{"compound": "SrNiGe3", "space_group": "Fmm2", "method": "PBEsol+DMFT", "largest lasting magnetic moment of any d shell in the paramagnetic regime [μ_B]": 0.004, "maximum short-time (τ = 0) d-shell moment [μ_B]": 0.968, "mass enhancement m*/m": 1.073}